Simulation summary

Within r²SCAN+rVV10, In4NbS2 (P-3m1) is found to have a depth of a free layer's highest filled level below the vacuum's of 6.08 eV, a step in the vacuum level across a free layer of 0.00 eV, a calculated excess of a free layer's band gap over the crystal's of 0.00 eV, a net moment of a free layer of 0 μB per nm² and an exfoliation energy of 28.1 meV/Å².